Formula; Symmetry; Method; Remark; ΔE_mix vs. Imm2 Sn3Si2Ge and Imm2 Pb3Si2Ge [meV atom⁻¹]
Ge2PbSi4Sn5; P1; vdW-DF2; doubtful: it includes the strain energy of another functional's geometry; 9.942